DFT results

Bi3Se3O (space group P63/m) was studied in SevenNet-0 (machine-learned potential), where its V/N equals 28.6 A^3/atom.